Within DFT (r2SCAN), SrMg3Al8 [P3m1] is found to have an abs. cross section per particle volume (small sphere in water, 400–700 nm) of 7.6 μm²/μm³ and an abs. cross section per particle volume (small sphere in water, 700–1350 nm) of 2.1 μm²/μm³. tetragonal Y3Te2Se [I4/mmm] was studied in r2SCAN+rVV10, where its abs. cross section per particle volume (small sphere in water, 400–700 nm) equals 32 μm²/μm³ and its abs. cross section per particle volume (small sphere in water, 700–1350 nm) equals 10 μm²/μm³. Within DFT (r2SCAN), hexagonal LaPtZn [P-6m2] is found to have an abs. cross section per particle volume (small sphere in water, 400–700 nm) of 24 μm²/μm³ and an abs. cross section per particle volume (small sphere in water, 700–1350 nm) of 4.7 μm²/μm³. Within DFT (r2SCAN), orthorhombic Tb3Cu4Si4 [Immm] is found to have an abs. cross section per particle volume (small sphere in water, 400–700 nm) of 12 μm²/μm³ and an abs. cross section per particle volume (small sphere in water, 700–1350 nm) of 4.8 μm²/μm³. Within DFT (r2SCAN), cubic BaPd3S4 [Pm-3n] is found to have an abs. cross section per particle volume (small sphere in water, 400–700 nm) of 18 μm²/μm³ and an abs. cross section per particle volume (small sphere in water, 700–1350 nm) of 5.3 μm²/μm³. rhombohedral Mg6NbGa12 [R-3] was studied in DFT (r2SCAN), where its abs. cross section per particle volume (small sphere in water, 400–700 nm) equals 7.1 μm²/μm³ and its abs. cross section per particle volume (small sphere in water, 700–1350 nm) equals 2.0 μm²/μm³. Within DFT (r2SCAN), Ca2MgPd4Sn3 [P-4m2] is found to have an abs. cross section per particle volume (small sphere in water, 400–700 nm) of 34 μm²/μm³ and an abs. cross section per particle volume (small sphere in water, 700–1350 nm) of 5.0 μm²/μm³. hexagonal Hf6ZnGa2 [P-62m] was studied in DFT (r2SCAN), where its abs. cross section per particle volume (small sphere in water, 400–700 nm) equals 18 μm²/μm³ and its abs. cross section per particle volume (small sphere in water, 700–1350 nm) equals 5.3 μm²/μm³. Within DFT (r2SCAN), Sr2Pd3InGe4 [P-4m2] is found to have an abs. cross section per particle volume (small sphere in water, 400–700 nm) of 25 μm²/μm³ and an abs. cross section per particle volume (small sphere in water, 700–1350 nm) of 6.5 μm²/μm³. cubic Li2MgTl [Fm-3m] was studied in DFT (r2SCAN), where its abs. cross section per particle volume (small sphere in water, 400–700 nm) equals 11 μm²/μm³ and its abs. cross section per particle volume (small sphere in water, 700–1350 nm) equals 6.4 μm²/μm³. hexagonal Mg4IrPdIn2 [P-6m2] was studied in DFT (r2SCAN), where its abs. cross section per particle volume (small sphere in water, 400–700 nm) equals 22 μm²/μm³ and its abs. cross section per particle volume (small sphere in water, 700–1350 nm) equals 6.6 μm²/μm³. Within DFT (r2SCAN), tetragonal CrZn4 [I4/m] is found to have an abs. cross section per particle volume (small sphere in water, 400–700 nm) of 14 μm²/μm³ and an abs. cross section per particle volume (small sphere in water, 700–1350 nm) of 3.9 μm²/μm³. tetragonal MnNiRh4Ga2 [P4/mmm] was studied in DFT (r2SCAN), where its abs. cross section per particle volume (small sphere in water, 400–700 nm) equals 13 μm²/μm³ and its abs. cross section per particle volume (small sphere in water, 700–1350 nm) equals 3.8 μm²/μm³. tetragonal In2TeSe [I4_1/amd] was studied in r2SCAN+rVV10, where its abs. cross section per particle volume (small sphere in water, 400–700 nm) equals 9.4 μm²/μm³ and its abs. cross section per particle volume (small sphere in water, 700–1350 nm) equals 18 μm²/μm³. Within DFT (r2SCAN), rhombohedral Y3Cu7Zn2 [R-3m] is found to have an abs. cross section per particle volume (small sphere in water, 400–700 nm) of 27 μm²/μm³ and an abs. cross section per particle volume (small sphere in water, 700–1350 nm) of 3.8 μm²/μm³. Within DFT (r2SCAN), orthorhombic Sr2MgCu2Zn [Ibam] is found to have an abs. cross section per particle volume (small sphere in water, 400–700 nm) of 33 μm²/μm³ and an abs. cross section per particle volume (small sphere in water, 700–1350 nm) of 4.4 μm²/μm³. Y3RuAl3Sn2 [P-62m] was studied in DFT (r2SCAN), where its abs. cross section per particle volume (small sphere in water, 400–700 nm) equals 9.8 μm²/μm³ and its abs. cross section per particle volume (small sphere in water, 700–1350 nm) equals 4.2 μm²/μm³. Within DFT (r2SCAN), ZrTiCN [R3m] is found to have an abs. cross section per particle volume (small sphere in water, 400–700 nm) of 14 μm²/μm³ and an abs. cross section per particle volume (small sphere in water, 700–1350 nm) of 16 μm²/μm³. YCoRh2C [P4/mmm] was studied in DFT (r2SCAN), where its abs. cross section per particle volume (small sphere in water, 400–700 nm) equals 13 μm²/μm³ and its abs. cross section per particle volume (small sphere in water, 700–1350 nm) equals 4.6 μm²/μm³. tetragonal PrMn2Si2 [I4/mmm] was studied in DFT (r2SCAN), where its abs. cross section per particle volume (small sphere in water, 400–700 nm) equals 12 μm²/μm³ and its abs. cross section per particle volume (small sphere in water, 700–1350 nm) equals 4.6 μm²/μm³. Within DFT (r2SCAN), MgAg2Zn [I-4m2] is found to have an abs. cross section per particle volume (small sphere in water, 400–700 nm) of 13 μm²/μm³ and an abs. cross section per particle volume (small sphere in water, 700–1350 nm) of 2.3 μm²/μm³. Ca4LaGa5 [P4/mmm] was studied in DFT (r2SCAN), where its abs. cross section per particle volume (small sphere in water, 400–700 nm) equals 21 μm²/μm³ and its abs. cross section per particle volume (small sphere in water, 700–1350 nm) equals 5.5 μm²/μm³. orthorhombic La4InN [Cmcm] was studied in DFT (r2SCAN), where its abs. cross section per particle volume (small sphere in water, 400–700 nm) equals 22 μm²/μm³ and its abs. cross section per particle volume (small sphere in water, 700–1350 nm) equals 5.4 μm²/μm³. tetragonal W2RhIr9 [P4/mmm] was studied in DFT (r2SCAN), where its abs. cross section per particle volume (small sphere in water, 400–700 nm) equals 7.6 μm²/μm³ and its abs. cross section per particle volume (small sphere in water, 700–1350 nm) equals 2.5 μm²/μm³. 1T-CrTe2 [P-3m1] was studied in r2SCAN+rVV10, where its abs. cross section per particle volume (small sphere in water, 400–700 nm) equals 16 μm²/μm³ and its abs. cross section per particle volume (small sphere in water, 700–1350 nm) equals 12 μm²/μm³. Within DFT (r2SCAN), monoclinic Ba2RhPd [P2_1/m] is found to have an abs. cross section per particle volume (small sphere in water, 400–700 nm) of 16 μm²/μm³ and an abs. cross section per particle volume (small sphere in water, 700–1350 nm) of 4.4 μm²/μm³. Ca3Ag3AsP2 [P-62m] was studied in DFT (r2SCAN), where its abs. cross section per particle volume (small sphere in water, 400–700 nm) equals 6.0 μm²/μm³ and its abs. cross section per particle volume (small sphere in water, 700–1350 nm) equals 1.6 μm²/μm³. Within DFT (r2SCAN), tetragonal Pt2NbAl [P4/mmm] is found to have an abs. cross section per particle volume (small sphere in water, 400–700 nm) of 16 μm²/μm³ and an abs. cross section per particle volume (small sphere in water, 700–1350 nm) of 5.4 μm²/μm³. Within r2SCAN+rVV10, rhombohedral PaHBr2 [R3m] is found to have an abs. cross section per particle volume (small sphere in water, 400–700 nm) of 4.3 μm²/μm³ and an abs. cross section per particle volume (small sphere in water, 700–1350 nm) of 14 μm²/μm³. Within DFT (r2SCAN), monoclinic Ba3In4Al2 [C2/m] is found to have an abs. cross section per particle volume (small sphere in water, 400–700 nm) of 15 μm²/μm³ and an abs. cross section per particle volume (small sphere in water, 700–1350 nm) of 7.1 μm²/μm³. Within DFT (r2SCAN), cubic ScZrCo2 [Fm-3m] is found to have an abs. cross section per particle volume (small sphere in water, 400–700 nm) of 10 μm²/μm³ and an abs. cross section per particle volume (small sphere in water, 700–1350 nm) of 7.5 μm²/μm³. hexagonal LuCuSn [P6_3/mmc] was studied in DFT (r2SCAN), where its abs. cross section per particle volume (small sphere in water, 400–700 nm) equals 19 μm²/μm³ and its abs. cross section per particle volume (small sphere in water, 700–1350 nm) equals 4.9 μm²/μm³.